Computed values

## Ca₂PtGa₁₂ (space group P4/mmm)
DFT-r2SCAN results
R(450 nm): 61 %
R(550 nm): 60 %
R(633 nm): 58 %
R(650 nm): 57 %